DFT results

With a learned potential, harmonic, at constant volume, without any electrons' part, on a structure that the potential relaxed and DFT didn't, we obtain for Gd<sub>2</sub>InSbO<sub>7</sub> (space group Imma, #74) a harmonic heat capacity at 298 K by a learned potential of 213 J/(mol K).
Calculations on ZrTiGe<sub>2</sub>Si<sub>2</sub> (space group C2, #5) with PBEsol+DMFT yield an electronic specific heat coefficient C<sub>el</sub>/T of 5.478 mJ/(mol K²).
With DFT (r2SCAN), we obtain for CoPtGe<sub>2</sub> (space group P2<sub>1</sub>/m, #11) an energy above the convex hull of 0.0 meV per atom, a cohesive energy per atom of 4.85 eV atom⁻¹, a DOS at the Fermi level of 0.19 per eV per atom, a bare electronic specific heat coefficient γ of 1.76 mJ/(mol K²), a volumetric mass density of 11.36 g cm⁻³ and a formation energy per atom including spin-orbit coupling of -0.299 eV atom⁻¹.
With DFT (r2SCAN), we obtain for SrCa3Ru2O8 (space group Iba2) an energy above the convex hull of 37 meV per atom, a cohesive energy per atom of 5.46 eV atom⁻¹, a DOS at the Fermi level of 0.19 per eV per atom, a bare electronic specific heat coefficient γ of 6.3 mJ/(mol K²) and a volumetric mass density of 5.00 g cm⁻³.